r2SCAN run on Hf2TaNbC4 [P2/m, monoclinic] finished: wavelength of the dip in R(λ) = 580 nm, reflectance at the dip = 26 %